We ran r²SCAN on CrInO3 (space group R-3) and found that its bulk modulus is 201 GPa. We ran r²SCAN on LiKO (space group Cmce) and found that its shear modulus is 14.8 GPa, its Young's modulus is 39.6 GPa, its Poisson ratio is 0.33, its density is 2.36 g/cm³, its hydrostatic bulk modulus is 35.3 GPa and its universal anisotropy index is 24. When TaBiBaO6 (space group P-31c) (calculated at 300 K) is calculated with r²SCAN, the isochoric heat capacity is 1.98 MJ/(m³ K) and the cubic forces at classical thermal displacements percent of harmonic is 15. We ran MACE-MPA-0 (machine-learned potential) on SrNd3N (space group Pm-3m) and found that its bulk modulus is 48 GPa.